Computed values

DFT-r2SCAN predicts that In₅Ir₂La₄ (space group P2/m) has a bare plasma frequency ω_pl of 3.48 eV, an RMS Fermi velocity of 4.75 ×10⁵ m/s, a ρ_0 × λ of 20.7 ×10⁻¹⁶ Ω m², a minimum plasma frequency of 2.95 eV, a Drude plasma energy (maximum over directions) of 4.22 eV and an electrical resistivity times electron mean free path (ρ·λ) for transport along the best axis of 14.7 ×10⁻¹⁶ Ω m².
DFT-r2SCAN predicts that Rh₅Ba₂Si₄ (space group Fmmm) has a bare plasma frequency ω_pl of 3.13 eV, an RMS Fermi velocity of 3.51 ×10⁵ m/s, a ρ_0 × λ of 20.2 ×10⁻¹⁶ Ω m², a minimum plasma frequency of 2.02 eV, a Drude plasma energy (maximum over directions) of 4.29 eV and an electrical resistivity times electron mean free path (ρ·λ) for transport along the best axis of 12.0 ×10⁻¹⁶ Ω m².
DFT-r2SCAN predicts that Rh₂Zr₁₃ (space group P1̄) has a bare plasma frequency ω_pl of 2.31 eV, an RMS Fermi velocity of 2.04 ×10⁵ m/s, a ρ_0 × λ of 20.2 ×10⁻¹⁶ Ω m², a minimum plasma frequency of 2.10 eV, a Drude plasma energy (maximum over directions) of 2.59 eV and an electrical resistivity times electron mean free path (ρ·λ) for transport along the best axis of 16.3 ×10⁻¹⁶ Ω m².
DFT-r2SCAN predicts that SnAuNd (space group P6₃mc) has a bare plasma frequency ω_pl of 1.42 eV, an RMS Fermi velocity of 3.35 ×10⁵ m/s, a ρ_0 × λ of 134 ×10⁻¹⁶ Ω m², a minimum plasma frequency of 0.94 eV, a Drude plasma energy (maximum over directions) of 1.61 eV and an electrical resistivity times electron mean free path (ρ·λ) for transport along the best axis of 123 ×10⁻¹⁶ Ω m².
DFT-r2SCAN predicts that Ga₆Fe₆Tm (space group Immm) has a bare plasma frequency ω_pl of 3.10 eV, an RMS Fermi velocity of 3.70 ×10⁵ m/s, a ρ_0 × λ of 22.6 ×10⁻¹⁶ Ω m², a minimum plasma frequency of 2.50 eV, a Drude plasma energy (maximum over directions) of 3.92 eV and an electrical resistivity times electron mean free path (ρ·λ) for transport along the best axis of 16.8 ×10⁻¹⁶ Ω m².
DFT-r2SCAN gives MoTi₄ (space group I4/m) a bare plasma frequency ω_pl of 3.18 eV, an RMS Fermi velocity of 2.17 ×10⁵ m/s, a ρ_0 × λ of 11.5 ×10⁻¹⁶ Ω m², a minimum plasma frequency of 2.97 eV, a Drude plasma energy (maximum over directions) of 3.57 eV and an electrical resistivity times electron mean free path (ρ·λ) for transport along the best axis of 9.02 ×10⁻¹⁶ Ω m².
DFT-r2SCAN gives Cu6FeSnS8 (space group F-43m) a bare plasma frequency ω_pl of 2.35 eV, an RMS Fermi velocity of 2.73 ×10⁵ m/s, a ρ_0 × λ of 29.0 ×10⁻¹⁶ Ω m² and a degree of transport spin polarisation of 96 %.
DFT-r2SCAN predicts that PtLa₃ (space group Pnma) has a bare plasma frequency ω_pl of 2.05 eV, an RMS Fermi velocity of 2.53 ×10⁵ m/s, a ρ_0 × λ of 31.6 ×10⁻¹⁶ Ω m², a minimum plasma frequency of 2.01 eV, a Drude plasma energy (maximum over directions) of 2.08 eV and an electrical resistivity times electron mean free path (ρ·λ) for transport along the best axis of 30.1 ×10⁻¹⁶ Ω m².